DFT results

cubic ZnCoFe₄O₈ (zinc cobalt iron oxide) [#216] / r²SCAN+U / theoretical density 5.23 g cm⁻³ / E_compound − E_competing phases 6 meV atom⁻¹
trigonal FeYbPoO₆ [#163] / r²SCAN+U / theoretical density 7.69 g cm⁻³
Bi2CoTe5 [C2], no spin / r²SCAN+rVV10 / theoretical density 7.51 g cm⁻³ / atomisation energy per atom 3.02 eV atom⁻¹ / D(E_F) 0.225 per eV per atom
amorphous silicon titanium oxynitride (Si₀.₉₂Ti₀.₀₈O₁.₃₁N₀.₄₆) / a learned potential / mass per unit volume 2.551 g cm⁻³ / atomic density 74.557 atoms/nm³ / average coordination number of the cations 4.050
tetragonal Sn₅PoTe₄ [#107] / r²SCAN+rVV10 / theoretical density 6.73 g cm⁻³ / E_compound − E_competing phases 2 meV atom⁻¹ / atomisation energy per atom 3.23 eV atom⁻¹
tetragonal NbMn₆Al₆Si₈ (niobium manganese aluminum silicide) [#139] / r2SCAN / theoretical density 5.20 g cm⁻³ / E_compound − E_competing phases 52 meV atom⁻¹ / atomisation energy per atom 4.33 eV atom⁻¹ / D(E_F) 0.06 per eV per atom
hexagonal HfPdSi (hafnium palladium silicide) [#189] / r2SCAN / theoretical density 10.79 g cm⁻³ / average nearest-neighbor distance 2.577 Å / lattice parameter along the a axis 6.585 Å / cell parameter along the c axis 3.849 Å / smallest separation between any palladium atom and another atom 2.489 Å
CuFe₀.₇₅Ga₀.₂₅S₂ [#122], random-alloy phase / r2SCAN / theoretical density 4.27 g cm⁻³ / relative volume deviation from Vegard's law 0.3 %
rhombohedral Pt₂Ge₃S₂Se₃ [#160], at 0.5 GPa / PBEsol / theoretical density 8.097 g cm⁻³ / average nearest-neighbor distance 2.579 Å / average Pt-site bond length (6 nearest neighbors) 2.573 Å
orthorhombic Ra₃Pd₂S (radium palladium sulfide) [#65] / r2SCAN / theoretical density 7.30 g cm⁻³ / E_compound − E_competing phases 53 meV atom⁻¹ / atomisation energy per atom 3.62 eV atom⁻¹ / D(E_F) 0.19 per eV per atom
monoclinic NiScO₃ (nickel scandium oxide) [#14] / r2SCAN / theoretical density 5.29 g cm⁻³ / E_compound − E_competing phases 20 meV atom⁻¹ / atomisation energy per atom 5.87 eV atom⁻¹
rhombohedral AlTiO₃ (aluminum titanium oxide) [#155] / r2SCAN / theoretical density 4.29 g cm⁻³ / atomisation energy per atom 6.52 eV atom⁻¹ / D(E_F) 0.06 per eV per atom